Calculated properties

Compound & Symmetry & Method & Result \\
\hline
LiMnSnS4 & Imma, No. 74 & DFT-r2SCAN & effective hole mass along the crystallographic c axis 0.74 m_e; effective mass of holes in the a direction 1.5 m_e; m_h* (∥ b) 3.0 m_e \\
Au4Ga2Sn & R-3m, No. 166 & DFT-r2SCAN & number of electrons in occupied 5d states per Au atom 9.6; occupied Au 5d band center relative to the Fermi level -4.87 eV; number of electrons in occupied 4s states per Ga atom 1.4; occupied Ga 4s band center relative to the Fermi level -6.26 eV; number of electrons in occupied 4p states per Ga atom 2.1; occupied Ga 4p band center relative to the Fermi level -3.90 eV \\